When SrPbHf₂O₆ (Amm2) is calculated with PBEsol, the unit-cell volume is 275.6 Å³ and the number of atoms in the cell is 20.

We ran r2SCAN on MnHf₃N₄ (Pm3̄m) and found that its unit cell volume is 90.96 Å³, its number of formula units Z is 1 and its volume per atom is 11.37 Å³.

We ran r2SCAN on HfZrTiSi₄SbSe (Cmcm) and found that its unit cell volume is 655.9 Å³ and its number of atoms in the cell is 36.

We ran LDA on ScAlN₂ (Cmmm) and found that its unit cell volume is 230.8 Å³ and its number of formula units Z is 6.

We ran PBEsol on Pb₃ZnSTe₃ (Amm2) and found that its unit cell volume (Z = 2) is 494.6 Å³.

We ran PBEsol on SnGe₂ (C222₁) and found that its conventional cell volume (24 atoms) is 562.5 Å³ and its volume per atom is 23.44 Å³.

We ran r2SCAN on Ca₂Ir₂InGa₃ (Cm) and found that its unit cell volume is 320.6 Å³ and its number of formula units Z is 2.

When CaFePN (P4/nmm) is calculated with r2SCAN, the volume of the unit cell (8 atoms) is 107.5 Å³.

When Al₅N₃PBi (R3m) is calculated with PBEsol, the unit cell volume (hexagonal axes) is 456.8 Å³, the number of atoms in the cell is 30 and the volume per atom is 15.23 Å³.

We ran r2SCAN on Na₂AuAs (Cmcm) and found that its volume of the conventional unit cell is 358.9 Å³ and its number of atoms in the cell is 16.

We ran r2SCAN on NiAs-type scandium monotelluride (P6₃/mmc) and found that its volume of the conventional unit cell is 102.6 Å³, its number of atoms in the cell is 4 and its volume per atom is 25.65 Å³.

We ran LDA on Pt₂Co₂GeSi₃ (Pm) and found that its cell volume V is 105.5 Å³, its number of formula units Z is 1 and its volume per atom is 13.19 Å³.

We ran HSE06+D3 on C₂₀H₁₃Br₂As (P1̄) and found that its unit cell volume (Z = 2) is 870.1 Å³.

When α-molybdenum digermanide is calculated with r2SCAN, the conventional cell volume (12 atoms) is 188.8 Å³ and the volume per atom is 15.73 Å³.

When AlRu2B2 (P4/mbm) is calculated with r2SCAN, the unit cell volume is 102.2 Å³ and the number of atoms in the cell is 10.

When LiCaPuO₅ (C2/c) is calculated with r2SCAN, the volume of the unit cell (32 atoms) is 441.3 Å³.